Computed values

Task: estimate the r2SCAN meta-GGA result for Sr2MgSbAs [Cmc21].
Answer: unit cell volume (Z = 4) 632.1 Å³

Task: estimate the PET-OMAD-S (machine-learned potential) result for Li2HfZn3 [No. 123].
Answer: unit cell volume (6 atoms) 90.01 Å³

Task: estimate the r2SCAN meta-GGA result for HFeS2 [No. 63] (remark: doubtful).
Answer: unit cell volume (Z = 4) 216.9 Å³

Task: estimate the DFT (PBEsol) result for SmMoO4 [I41/amd].
Answer: unit cell volume (Z = 4) 371.5 Å³ and volume per atom 15.48 Å³